First-principles data

- a-C$_{58}$H$_{23}$Si$_{13}$N$_6$ (ρ = 2.253 g/cm³): r2SCAN+rVV10 (remark: a learned potential made the glass) system pressure 3.1 GPa
- a-B$_{60}$C$_{17}$N$_{15}$H$_8$ (ρ = 2.468 g/cm³): r2SCAN+rVV10 (remark: a learned potential made the glass) system pressure 3.7 GPa
- a-C$_{70}$Si$_{24}$H$_6$ (ρ = 2.014 g/cm³): r2SCAN+rVV10 (remark: a learned potential made the glass) system pressure -2.9 GPa
- a-C$_{57}$Si$_{32}$H$_{11}$ (ρ = 2.362 g/cm³): r2SCAN+rVV10 (remark: a learned potential made the glass) system pressure -1.8 GPa
- a-Si$_{89}$N$_{11}$ (ρ = 2.512 g/cm³): r2SCAN+rVV10 (remark: a learned potential made the glass) system pressure 2.7 GPa
- a-Si$_{83}$N$_{10}$H$_7$ (ρ = 2.191 g/cm³): r2SCAN+rVV10 (remark: a learned potential made the glass) system pressure -2.9 GPa